First-principles data

compound & symmetry & theory & result \\
\hline
Cs1 K1 O4 Pt2 & Amm2 & GGA-PBEsol & unit cell volume 361.0 Å³; number of formula units Z 2; volume per atom 22.56 Å³ \\
B6 Si1 & R-3m & r²SCAN & unit cell volume (hexagonal axes) 392.7 Å³; number of atoms in the cell 42 \\
Mn5 Ta4 V1 & P4/mmm & r²SCAN & unit cell volume 136.5 Å³; number of formula units Z 1 \\
As2 Mg1 & Cmce & r²SCAN & unit cell volume (36 atoms) 778.4 Å³; volume per atom 21.62 Å³ \\
Ga1 Hf3 Mn2 N1 & Imma & r²SCAN & unit cell volume (56 atoms) 857.9 Å³ \\
Ga2 Li1 Pd1 & Fm-3m & LDA & unit cell volume (Z = 4) 219.5 Å³; volume per atom 13.72 Å³ \\
B2 Mg3 Pt5 & P4/mbm & r²SCAN & unit cell volume (20 atoms) 278.0 Å³; volume per atom 13.90 Å³ \\
Ag1 Mg2 Ni1 & P4/mmm & r²SCAN & unit cell volume 63.68 Å³; number of formula units Z 1 \\
Fe1 Ni4 Pt3 & Immm & r²SCAN & unit cell volume 203.3 Å³; number of atoms in the cell 16; volume per atom 12.71 Å³ \\
Al1 Ir2 Zn1 & P4/mmm & PET-OMat-S (machine-learned potential) & unit cell volume 55.29 Å³; number of formula units Z 1 \\
Mg1 Se3 Te1 Zn3 & Imm2 & r²SCAN & unit cell volume 802.4 Å³; number of atoms in the cell 32 \\
As1 Fe2 & P4/nmm & r²SCAN+rVV10 & unit cell volume (6 atoms) 82.74 Å³; volume per atom 13.79 Å³ \\
Ga2 N8 Sc3 Y3 & R3m & r²SCAN & unit cell volume (hexagonal axes, Z = 3) 579.4 Å³ \\
O8 Pb1 Se2 Tl2 & R-3m & r²SCAN+rVV10 & unit cell volume (hexagonal axes) 623.6 Å³; number of formula units Z 3 \\
Ge1 Ni2 Pd2 Si1 & P4mm & GGA-PBEsol & unit cell volume 77.14 Å³; number of formula units Z 1 \\
Al1 Eu1 Pt1 Zn2 & Imm2 & GGA-PBEsol & unit cell volume 187.5 Å³; number of atoms in the cell 10 \\